First-principles data

compound, symmetry, functional, result
Al2Au2Mg2Ca, R-3m, r2SCAN, electronic density of states N(EF) with SO coupling 0.37 per eV per atom
Sc2HfRh3, P4/mmm, r2SCAN, electronic density of states N(EF) with SO coupling 0.67 per eV per atom; atomisation energy per atom including spin-orbit effects 5.99 eV per atom
ZrRhPtZn, I-4m2, r2SCAN, electronic density of states N(EF) with SO coupling 0.30 per eV per atom; atomisation energy per atom including spin-orbit effects 5.26 eV per atom
Al4CuIrSr2, Amm2, r2SCAN, electronic density of states N(EF) with SO coupling 0.45 per eV per atom
CrMo8W2, C2/m, r2SCAN, electronic density of states N(EF) with SO coupling 0.51 per eV per atom
RhCoBi2O6, P21/c, r²SCAN+U, electronic density of states N(EF) with SO coupling 0.28 per eV per atom
Sc4PTeSe2, P2/m, r2SCAN, electronic density of states N(EF) with SO coupling 0.49 per eV per atom
Pt2Pd3Mo2, C2/m, r2SCAN, electronic density of states N(EF) with SO coupling 0.71 per eV per atom
In6IrSr, P4/mmm, r2SCAN, electronic density of states N(EF) with SO coupling 0.34 per eV per atom
Pd3IrBa2Sb4, P-4m2, r2SCAN, electronic density of states N(EF) with SO coupling 0.59 per eV per atom
Ir4CoFe, Cmc21, r2SCAN, electronic density of states N(EF) with SO coupling 0.90 per eV per atom; atomisation energy per atom including spin-orbit effects 5.82 eV per atom
Pd5Ca2Sb2, P4/mmm, r2SCAN, electronic density of states N(EF) with SO coupling 0.34 per eV per atom
IrPbAg2Cl8, P2/m, r²SCAN+rVV10, electronic density of states N(EF) with SO coupling 0.52 per eV per atom
Sn12Pt4La, Im-3, r2SCAN, electronic density of states N(EF) with SO coupling 0.51 per eV per atom